First-principles data

formula  space group  system  theory  remark  result
bixbyite indium oxide  #206  O-O pair (Oᵢ–Oᵢ)  DFT-HSE06  -  binding energy for Oᵢ⁺¹ + Oᵢ⁺¹ ⇌ (Oᵢ–Oᵢ)⁺² (positive means attraction) -0.06 eV; binding energy for Oᵢ⁰ + Oᵢ⁺¹ ⇌ (Oᵢ–Oᵢ)⁺¹ (positive means attraction) 0.27 eV; binding energy for Oᵢ⁰ + Oᵢ⁰ ⇌ (Oᵢ–Oᵢ)⁰ (positive means attraction) 0.20 eV; binding energy for Oᵢ⁻² + Oᵢ⁰ ⇌ (Oᵢ–Oᵢ)⁻² (positive means attraction) 0.33 eV
monoclinic zirconia  #14  Ta-vacancy pair (TaZr–VZr)  DFT-HSE06  the host may rearrange around Ta_Zr–v_Zr(0); the host may rearrange around v_Zr(-1); v_Zr can rearrange into a lower defect  binding energy for Ta_{Zr}⁺¹ + V_{Zr}⁻¹ ⇌ (Ta_{Zr}–V_{Zr})⁰ (positive means attraction) 0.47 eV
rhombohedral perovskite lanthanum aluminate  -  Sr-vacancy pair (SrLa–VAl)  PBE0  the host may rearrange around Sr_La–v_Al(0); the host may rearrange around v_Al(+1); a level of Sr_La–v_Al may be missing  binding energy for Sr_{La}⁻¹ + V_{Al}⁺¹ ⇌ (Sr_{La}–V_{Al})⁰ (positive means attraction) 1.00 eV
monoclinic HfO2  P21/c  W on Hf's site next to Zr on Hf's site  DFT-r2SCAN  some electrons of W_Hf–Zr_Hf(-3) may be the host's own; some electrons of W_Hf(-3) may be the host's own  binding energy for W_{Hf}⁻³ + Zr_{Hf}⁰ ⇌ (W_{Hf}–Zr_{Hf})⁻³ (positive means attraction) 0.44 eV
alpha-calcium fluoride  -  O-vacancy pair (OF–VCa)  DFT-HSE06  O_F–v_Ca can rearrange into a lower defect; the host may rearrange around O_F(+1); the host may rearrange around v_Ca(+1); a lower state of v_Ca(+1) may be missing  binding energy for O_{F}⁺¹ + V_{Ca}⁺¹ ⇌ (O_{F}–V_{Ca})⁺² (positive means attraction) 2.59 eV
rutile (titanium dioxide)  -  oxygen–titanium divacancy (VO–VTi)  DFT-r2SCAN  sensitive to the host's soft mode; the host may rearrange around v_O–v_Ti(+2); a lower state of v_O–v_Ti(+2) may be missing; the host may rearrange around v_Ti(0)  binding energy for V_{O}⁺² + V_{Ti}⁰ ⇌ (V_{O}–V_{Ti})⁺² (positive means attraction) 0.59 eV
monoclinic gallium oxide  -  Li-Zn pair (LiGa–ZnGa)  DFT-r2SCAN  -  binding energy for Li_{Ga}⁺¹ + Zn_{Ga}⁻¹ ⇌ (Li_{Ga}–Zn_{Ga})⁰ (positive means attraction) 0.67 eV; binding energy for Li_{Ga}⁰ + Zn_{Ga}⁻¹ ⇌ (Li_{Ga}–Zn_{Ga})⁻¹ (positive means attraction) 0.35 eV; binding energy for Li_{Ga}⁻¹ + Zn_{Ga}⁻¹ ⇌ (Li_{Ga}–Zn_{Ga})⁻² (positive means attraction) -0.09 eV; binding energy for Li_{Ga}⁻² + Zn_{Ga}⁻¹ ⇌ (Li_{Ga}–Zn_{Ga})⁻³ (positive means attraction) -0.79 eV
ZrSiO4  I41/amd  Al on Si's site next to F on O's site  DFT-HSE06  -  binding energy for p-type limit, E_F = E_v (positive means attraction) 0.44 eV; binding energy for E_F = E_v + E_g/2 (positive means attraction) 1.04 eV; binding energy for neutral pair from neutral constituents (positive means attraction) 6.21 eV
alpha-quartz germanium dioxide  -  Hf-Hf pair (HfGe–HfGe)  DFT-HSE06  -  binding energy for Fermi level at the host's own trapped hole's level (positive means attraction) 0.32 eV; binding energy for E_F = E_v + E_g/2 (positive means attraction) -0.15 eV; binding energy for n-type limit, E_F = E_c (positive means attraction) -0.15 eV; binding energy for neutral pair from neutral constituents (positive means attraction) -0.15 eV
gallium arsenide  -  In-H pair (In_{Ga}–Hᵢ)  DFT-HSE06  -  binding energy for In_{Ga}⁰ + Hᵢ⁺¹ ⇌ (In_{Ga}–Hᵢ)⁺¹ (positive means attraction) -0.03 eV; binding energy for In_{Ga}⁰ + Hᵢ⁻¹ ⇌ (In_{Ga}–Hᵢ)⁻¹ (positive means attraction) 0.02 eV